r2SCAN+rVV10 gives KTlAg2Br6 [R3] an electron mass (in the ab plane) of 0.45 m_e and an electron mass (along c) of 0.82 m_e.

HSE06+D3 gives Y4Te3S3 [R3m, rhombohedral] an energy of formation of -1.92 eV per atom.

r2SCAN meta-GGA gives NaMg5 [P6/mmm, hexagonal] an energy of formation of 0.11 eV per atom.

r2SCAN meta-GGA gives Ge3SeTe2 [Pmmn, orthorhombic] (under biaxial strain of +2% in the (100) plane, other dimensions fixed) an energy relative to the unstrained cell of 3.027 meV/atom and a mean in-plane stress, positive in tension of 1.015 GPa.

r2SCAN+U gives MgMnO2 [R-3m, rhombohedral] an electron density of states mass of 0.34 m_e, an effective density of conduction states at 300 K of 5.1e+18 per cm³, a distance to the next conduction band of its spin of 1.37 eV, a hole mass of 2.4 m_e, a hole density of states mass of 4.3 m_e and an effective density of valence states at 300 K of 2.2e+20 per cm³.

r2SCAN meta-GGA gives Sc2BO [P-3m1, trigonal] a largest atomic moment of 0.24 μB, a magnetisation of 0.00 T, a size of the spin polarisation at Fermi level of 0.00 % and a lead of parallel spins over the best other order of -6 meV per magnetic atom.

r2SCAN+rVV10 gives C8H10K4O13 [C2, monoclinic] a mean electron mass of 9.80 electron masses.

r2SCAN meta-GGA gives LaBiCu2O2Te2 [P4mm, tetragonal] a mean electronic permittivity of 13.69.